Calculated properties

Compound, Space group, System, Method, Remark, Formation energy from the elements [eV atom⁻¹]
C7H4IN, "P21/c, No. 14", -, r2SCAN+rVV10, -, 0.15
Ta1 Zn7, "Fm-3m, No. 225", -, r2SCAN meta-GGA, -, -0.01
Ti2Co3NiSi2Ge2, C2, -, r2SCAN+rVV10, -, -0.42
Ga4 Ge1 Se7, "Pc, No. 7", -, r2SCAN+rVV10, -, -0.60
chalcopyrite ZnSnN2, I-42d, -, RPA@r2SCAN, -, -0.08
K2NiF4-type Sr2RuO4, -, -, vdW-DF3-opt2, -, -2.34
Ta2MoSe2Te4, P3m1, -, r2SCAN-L, doubtful: it includes the strain energy of another functional's geometry, -0.42
Mo4 O15 Sm2, "P-1, No. 2", -, r2SCAN meta-GGA, -, -2.60
Mg2 P2 Sr1, "P-3m1, No. 164", -, r2SCAN meta-GGA, -, -1.16
C1 O2, "Pbcn, No. 60", -, DFT-LDA, -, -1.37
Bi1 Se6 Sr2 Ti1, "R-3, No. 148", -, DFT (PBEsol), -, -1.08
La2 O5 Zr1, "Pnma, No. 62", -, r2SCAN meta-GGA, -, -3.74
Ga2 Hf5 O16 Sc2, "C2/m, No. 12", -, r2SCAN0, -, -3.51
Bi1 Ge1 Te3, "P-31m, No. 162", -, r2SCAN+rVV10, -, -0.19
RbTl2NpCl6, R3, -, r2SCAN+rVV10, -, -1.91
Ag2Au5Zn5, C2/m, -, r2SCAN meta-GGA, -, -0.16
Al4 Ge2 La1 Pd1, "R-3m, No. 166", -, r2SCAN meta-GGA, -, -0.64
LaV0.125Sc0.875O3, "Pnma, No. 62", random solid solution, r2SCAN+U, -, -3.84
C5 Hf1 Nb2 Ta2, "C2/m, No. 12", -, HSE06 hybrid DFT, doubtful: it includes the strain energy of another functional's geometry, -0.80
Ni2 O10 Se1 Te3, "Pnma, No. 62", -, r2SCAN+U, -, -1.17
Bi3 Ti7, "C2/m, No. 12", -, r2SCAN meta-GGA, -, -0.14
Ga2 Nb1 Rh3, "P4/mmm, No. 123", -, DFT (PBEsol), -, -0.66
La1 Pt4 Sn12, "Im-3, No. 204", -, r2SCAN meta-GGA, -, -0.45
O4 Re1 Sr1, "P21/c, No. 14", -, r2SCAN meta-GGA, -, -2.35